DFT results

| Crystal | Symmetry | Theory | Result |
|---|---|---|---|
| Ti2VZn | P4/mmm | r²SCAN | density of electronic states at εF 0.58 per eV per atom |
| Zn₂TlKCl₈ | C2/m, No. 12 | r2SCAN+rVV10 | hole effective mass along [010] 4.0 mₑ; mh* (2° from a*) 9.9 mₑ; hole mass 2° off the c-axis 16 mₑ |